DFT results

r²SCAN predicts that monoclinic RbYP₂O₇ (P2₁/c) has an E(VB) − E(VB−1) of 0.00 eV.

r²SCAN+rVV10 and r²SCAN predicts that monoclinic lithium hydrogen tartrate (C₄H₅LiO₆) (P2₁) has a frequency of the most intense Raman mode of 2840 cm^-1, an area percentage of the strongest Raman peak of 11, a scattering efficiency of the most intense Raman band of 38 ×10⁻⁹ per cm per sr, a spectrally integrated Raman efficiency (all bands) of 340 ×10⁻⁹ per cm per sr and a mean optical dielectric constant of 2.35.

DFT-LDA gives cubic LaZr₃N₄ (Pm-3m) a lowest ω_opt(Γ) (< 0 if imaginary) of 52.95 cm^-1.

r²SCAN+rVV10 gives monoclinic In₂ThCl₆ (P2₁/c) a NN Th–Cl separation of 2.68 Å and a NN In–Cl separation of 3.09 Å.